With HSE06, we obtain for Rb2TiF4Cl2 (C2/m) a unit cell volume of 402.0 Å³ and a number of formula units Z of 2.
With revTPSS, we obtain for anti-NiAs-type NbN a unit cell volume (Z = 2) of 43.47 Å³.
With mBEEF, we obtain for Co2PtAl3 (P4/mmm, tetragonal) a unit cell volume of 72.54 Å³ and a number of formula units Z of 1.
With PBE, we obtain for Ge3Si (P3m1, trigonal) a unit cell volume of 91.81 Å³, a number of formula units Z of 1 and a volume per atom of 22.95 Å³.